Q: What does r²SCAN give for Ta2Se (P4/nmm)?
A: The ρ (I ∥ a) at 300 K is 110 micro-ohm cm and the c-axis resistivity at 300 K is 360 micro-ohm cm.

Q: What does r²SCAN give for Pd$_{3}$Au$_{2}$Zn$_{4}$ (C2/m)?
A: The shear modulus of elasticity is 39.4 GPa, the modulus of elasticity in tension is 109 GPa, the transverse contraction ratio is 0.38, the mass per unit volume is 12.2 g/cm^3, the bulk modulus is 149 GPa and the Ranganathan–Ostoja-Starzewski anisotropy index is 3.1.